Computed values

Task: estimate the PBEsol result for lithium magnesium tungsten nitride (Li$_{4}$MgWN$_{4}$) (Pmmn, #59) (temperature: 300).
Answer: κ$_{L}$ in the highest-conductivity direction (BTE, PBEsol, 300 K) 11.32 W/mK, orientation-averaged κ$_{ph}$ at 300 K with all elements monoisotopic, from PBEsol Boltzmann transport 9.88 W/mK, relative contribution of four-phonon processes to the scattering of heat-carrying modes at 300 K, from the Boltzmann transport equation with the PBEsol functional 3 %, PBEsol BTE phonon MFP at 50% thermal conductivity accumulation at 300 K 62.0 nm, lattice thermal conductivity along the a axis at 300 K from the Boltzmann transport equation with the PBEsol functional 10.48 W/mK and PBEsol phonon thermal conductivity in the b direction at 300 K from Boltzmann transport theory 11.32 W/mK

Q: What does PBEsol give for actinium tantalum oxide (AcTaO$_{4}$) (Cmc2$_{1}$, #36) (temperature: 300)?
A: The κ$_{L}$ in the highest-conductivity direction (BTE, PBEsol, 300 K) is 4.41 W/mK, the smallest principal value of the PBEsol lattice thermal conductivity tensor at 300 K is 1.48 W/mK, the PBEsol ratio of κ$_{ph}$ along the most conductive direction to κ$_{ph}$ along the least conductive at 300 K is 3.0, the orientation-averaged κ$_{ph}$ at 300 K with all elements monoisotopic, from PBEsol Boltzmann transport is 2.72 W/mK, the mean relative phonon linewidth at 300 K (BTE, PBEsol) is 4.1 % and the fraction of lattice thermal conductivity due to wave-like tunneling at 300 K from the Boltzmann transport equation with PBEsol is 16 %.

Q: What does PBEsol give for aluminum uranium oxide (Al$_{2}$UO$_{6}$) (P$\bar{3}$1m, #162) (temperature: 300)?
A: The κ$_{L}$ in the highest-conductivity direction (BTE, PBEsol, 300 K) is 20.97 W/mK, the PBEsol Boltzmann-transport lattice thermal conductivity κ$_{l}$ along the lowest-κ direction at 300 K is 20.75 W/mK, the ratio of κ$_{ph}$ in the most conductive direction to that in the least conductive (300 K, Boltzmann equation, PBEsol) is 1.01, the orientation-averaged κ$_{ph}$ at 300 K with all elements monoisotopic, from PBEsol Boltzmann transport is 20.85 W/mK, the mean relative phonon linewidth at 300 K (BTE, PBEsol) is 1.0 % and the PBEsol BTE phonon MFP at 50% thermal conductivity accumulation at 300 K is 66.3 nm.